First-principles data

| Formula | Space group | Theory | Remark | Result |
|---|---|---|---|---|
| LaOCl(001) [P4/nmm] with a C(0001) [P63/mmc] overlayer | - | r²SCAN+rVV10 | - | minimum distance across the interface d_min 3.42 Å; interfacial dipole -0.152 eV |
| orthorhombic Mn2FeAl | Imm2 | r²SCAN | metallic, and in good metals electrons carry most of the heat | Pugh's ratio B/G 1.35; longitudinal wave velocity 5.80 km s⁻¹; shear sound velocity 3.54 km s⁻¹; Debye sound velocity vD 3.91 km s⁻¹; κph,min 1.3 W/m-K |
| tetragonal Ta6MoCr | I4/mmm | r²SCAN | - | ε2^inter(3 eV) 19; ε2^inter(5 eV) 15 |
| trigonal SrW5B18 | P3m1 | r²SCAN | - | magnetization M 0.0 μ_B/atom |
| orthorhombic Ag2HgBr4 | Cmmm | HSE06 | - | computed band gap Eg 1.8 eV |
| C4H5GdN2O7S | P21/c | r²SCAN+rVV10 | - | magnetization 0.39 T |
| Ca2FeAlPO3 | P4/nmm | HSE06 | - | me* 0.79 m0 |
| triclinic Y6CoCl10 | P-1 | r²SCAN+rVV10 | - | me* 21.00 m0 |